La2PtO4 [#139] by MACE-MPA-0 (machine-learned potential) → unit cell volume 213.8 Å³, number of formula units Z 2
magnesium hafnate [#33] by r2SCAN meta-GGA → unit cell volume (20 atoms) 219.8 Å³, volume per atom 10.99 Å³
ErCr2Ga2 [I4/mmm] by MACE-MPA-0 (machine-learned potential) → unit cell volume 176.4 Å³, number of atoms in the cell 10
Be2Hg4Te5Se [#8] by MACE-MPA-0+D3(BJ) (machine-learned potential) → unit cell volume 694.9 Å³, number of formula units Z 2
SnPbSi2O8 [#35] by DFT-LDA → unit cell volume 243.2 Å³, number of formula units Z 2
Cs3RbC4O4 [#38] by HSE06 hybrid DFT → unit cell volume (24 atoms) 510.9 Å³
Rb2K5O2I3 [I4/mmm] by r²SCAN+rVV10 → unit cell volume (24 atoms) 790.8 Å³
B1 yttrium antimonide by GGA-PBEsol → unit cell volume 229.0 Å³, number of formula units Z 4
Zn3In2O6 [#160] by GGA-PBE → unit cell volume (hexagonal axes) 436.9 Å³, number of formula units Z 3
HgZn2O3 [#43] by PET-OMat-S (machine-learned potential) → unit cell volume (Z = 16) 1357 Å³
Ag2PtGa [#216] by r2SCAN meta-GGA → unit cell volume 256.7 Å³, number of formula units Z 4
AuMo2S4Br [Pmc21] by r²SCAN+rVV10 → unit cell volume (Z = 2) 338.7 Å³